Computed values

Crystal & Symmetry & Theory & Result \\
\hline
Ge3SnSi2N8 & Pm & PBEsol+D3 & unit cell volume (14 atoms) 171.4 Å³ \\
CsCuSe4 & P-1 & r²SCAN & volume of the conventional unit cell 378.1 Å³; number of atoms in the cell 12 \\
PtNiGeSi & Pmn21 & PBE & volume of the unit cell 117.1 Å³; number of formula units Z 2; volume per atom 14.63 Å³ \\
CsCl-type SiRu & - & PBE & unit cell volume 25.28 Å³; number of atoms in the cell 2 \\